DD-r2SCANH with spin-orbit coupling predicts that 3R-MoS2 has a DD-r2SCANH minimum direct gap minus fundamental gap of 0.67 eV.
DD-r2SCANH with spin-orbit coupling predicts that LiIn4AlSe3S5 (space group R3m) has a DD-r2SCANH minimum direct gap minus fundamental gap of 0.07 eV.